{"compound": "karrooite (magnesium dititanate)", "method": "HSE06 with spin-orbit coupling where it matters, at 300 K", "density-of-states mass of the electrons in HSE06 [mₑ]": 3.73}
{"compound": "TlIn5S6", "space_group": "P21/m", "method": "HSE06 with spin-orbit coupling where it matters, at 300 K", "density-of-states mass of the electrons in HSE06 [mₑ]": 0.70}
{"compound": "indium sulfide iodide", "space_group": "R3m", "method": "HSE06 with spin-orbit coupling where it matters, at 300 K", "density-of-states mass of the electrons in HSE06 [mₑ]": 0.90}
{"compound": "germanium selenide", "space_group": "P21/m", "system": "carriers: electrons", "method": "HSE06 with spin-orbit coupling where it matters, at 300 K", "density-of-states mass of the electrons in HSE06 [mₑ]": 0.23}